Computed values

## rhombohedral CoNiCl6 in R-3m
BEEF-vdW results
remark: doubtful: it includes the strain energy of another functional's geometry
configurational energy (P-31m ordering taken as zero): 0.330 meV atom⁻¹